DFT results

ordered NiGe0.25Si0.75 (P21/m) | DFT-PBEsol | median phonon energy weighted by contribution to the resistivity at 77 K: 17 meV
Y3Mg3IrCuAl (P-6) | PBEsol + SOC | median phonon energy weighted by contribution to the resistivity at 77 K: 9.3 meV
SrPt3Al2 (P6/mmm) | PBEsol + SOC | median phonon energy weighted by contribution to the resistivity at 77 K: 8.7 meV
RhIn3 (P42/mnm) | DFT-r2SCAN | median phonon energy weighted by contribution to the resistivity at 77 K: 6.0 meV
Mg5In2 (Ibam) | DFT-r2SCAN | median phonon energy weighted by contribution to the resistivity at 77 K: 9.0 meV
Sc3MgCu2 (P4/mmm) | DFT-r2SCAN | median phonon energy weighted by contribution to the resistivity at 77 K: 6.2 meV
Sr3Pd7B2 (R-3m) | DFT-r2SCAN | median phonon energy weighted by contribution to the resistivity at 77 K: 12 meV
Y3Ni2Ge3 (Cmcm) | DFT-r2SCAN | median phonon energy weighted by contribution to the resistivity at 77 K: 14 meV
Zr10Ge7 (P-31m) | DFT-r2SCAN | median phonon energy weighted by contribution to the resistivity at 77 K: 15 meV
Ta4NbW (P4/mmm) | PBEsol + SOC | median phonon energy weighted by contribution to the resistivity at 77 K: 14 meV
shandite-type Ni3Sn2S2 (R-3m) | DFT-r2SCAN | median phonon energy weighted by contribution to the resistivity at 77 K: 12 meV
tricopper silicide (I4/mmm) | DFT-r2SCAN | median phonon energy weighted by contribution to the resistivity at 77 K: 16 meV
CoGa4Al (I4/mcm) | DFT-r2SCAN | median phonon energy weighted by contribution to the resistivity at 77 K: 10 meV
alpha-tantalum hemicarbide | PBEsol + SOC | median phonon energy weighted by contribution to the resistivity at 77 K: 17 meV
YCuSb2 (P4/nmm) | PBEsol + SOC | median phonon energy weighted by contribution to the resistivity at 77 K: 11 meV
L12 LaTl3 (Pm-3m) | PBEsol + SOC | median phonon energy weighted by contribution to the resistivity at 77 K: 6.8 meV
ErMgSn (I4/mmm) | DFT-r2SCAN | median phonon energy weighted by contribution to the resistivity at 77 K: 14 meV
dihafnium silicide (I4/mcm) | DFT-r2SCAN | median phonon energy weighted by contribution to the resistivity at 77 K: 15 meV
CaAl4 (I4/mmm) | DFT-r2SCAN | median phonon energy weighted by contribution to the resistivity at 77 K: 12 meV
V2C (P-3m1) | DFT-r2SCAN | median phonon energy weighted by contribution to the resistivity at 77 K: 22 meV